Q: What does PBE0-1/3 give for CaGe4O9 (C2, No. 5) (+0.5% (010) biaxial strain)?
A: The theoretical E_gap is 6.74 eV.

Task: estimate the r2SCAN meta-GGA result for Co6Si2B (P-62m, No. 189).
Answer: theoretical E_gap 0.00 eV